At the PET-OMAD-S (machine-learned potential) level, As1 Sc4 Te3 (Cmmm) shows a lowest optical phonon at the zone centre (negative if imaginary) of 57.50 cm⁻¹, a mean linear thermal expansion coefficient at 300 K of 16.04 10⁻⁶/K, a mean Grüneisen parameter at 300 K of 2.055, a heat capacity at constant pressure at 300 K of 194.88 J/(mol K) and an entropy at 298.15 K of 279.92 J/(mol K).
At the r2SCAN meta-GGA level, Ba4 Ir1 Sn1 (C2/c) shows an energy above hull of 88 meV/atom, a cohesive energy of 3.52 eV/atom, a states at Fermi level of 0.40 per eV per atom, an unenhanced Sommerfeld coefficient of 5.64 mJ/(mol K²), a density of 5.96 g/cm³ and a formation energy with spin-orbit coupling of -0.412 eV/atom.
According to PBEsol+DMFT, S5 Te3 V3 Zr1 (P3m1) (on the lattice of Hf3ZrS5Te3) has an electronic heat capacity coefficient γ of 191.5 mJ/(mol K²).
At the PBEsol+DMFT level, Co2NiAl3 (P3m1) shows an electronic heat capacity coefficient γ of 58.134 mJ/(mol K²).
According to PBEsol+DMFT, Ni2 P2 Zr1 (I4/mmm) has an electronic heat capacity coefficient γ of 4.105 mJ/(mol K²).
At the r2SCAN meta-GGA level, Rh2CuAl4 (P4/mmm) shows an energy above hull of 107 meV/atom, a cohesive energy of 4.86 eV/atom, a states at Fermi level of 0.40 per eV per atom, an unenhanced Sommerfeld coefficient of 6.58 mJ/(mol K²) and a density of 6.14 g/cm³.
According to r2SCAN meta-GGA, Co4 Ni1 S8 (F-43m) has a vibrational entropy (50 K) of 17 J/(mol K), a vibrational entropy (100 K) of 73 J/(mol K), a vibrational entropy (200 K) of 207 J/(mol K), a vibrational entropy (298 K) of 313 J/(mol K), a vibrational entropy (600 K) of 525 J/(mol K) and a vibrational entropy (1000 K) of 686 J/(mol K).
According to r2SCAN meta-GGA, Ag2 Gd1 Zn3 (P6/mmm) has an energy above hull of 9 meV/atom, a cohesive energy of 2.62 eV/atom, a states at Fermi level of 0.44 per eV per atom, an unenhanced Sommerfeld coefficient of 6.24 mJ/(mol K²) and a density of 8.69 g/cm³.
According to r2SCAN+U, O9 P2 Si1 V1 (P4/ncc) has a vibrational entropy (50 K) of 12 J/(mol K), a vibrational entropy (100 K) of 46 J/(mol K), a vibrational entropy (200 K) of 121 J/(mol K), a vibrational entropy (298 K) of 191 J/(mol K), a vibrational entropy (600 K) of 358 J/(mol K) and a vibrational entropy (1000 K) of 506 J/(mol K).
At the PBEsol+DMFT level, As1 Co1 Fe1 (F-43m) shows an electronic heat capacity coefficient γ of 42.00 mJ/(mol K²).
At the r2SCAN+U level, Ca2 Ni1 O6 Pt1 (C2/m) shows an energy above hull of 91 meV/atom, a states at Fermi level of 0.44 per eV per atom, an unenhanced Sommerfeld coefficient of 10.4 mJ/(mol K²), a density of 6.24 g/cm³ and a formation energy with spin-orbit coupling of -1.817 eV/atom.
According to PBEsol+DMFT, RuAl4Ni5 (P3m1) has an electronic heat capacity coefficient γ of 43.05 mJ/(mol K²).